First-principles data

PBEsol predicts that Co2NiBe5 (P4/mmm) has a formation energy of -0.33 eV per atom.

r2SCAN gives trigonal Nd₂ThC₃ (P-3m1) a formation energy of -0.04 eV per atom.

PBE predicts that rhombohedral PrFe₆In₃Al (R-3c) has a formation energy of 0.28 eV per atom.

r2SCAN+rVV10 predicts that ScNiP (Pnma) has a formation energy of -1.30 eV per atom.

r2SCAN+rVV10 gives Cs2Li3Br5 (C2/m) a formation energy of -1.86 eV per atom.

r2SCAN gives rhombohedral HfTiC₂ (R-3m) a formation energy of -0.99 eV per atom.

PET-OMat-S (machine-learned potential) gives orthorhombic InGaBP₃ (Imm2) a formation energy of -0.08 eV per atom.

r2SCAN predicts that tetragonal BaMg₂P₂ (I4/mmm) has a formation energy of -1.10 eV per atom.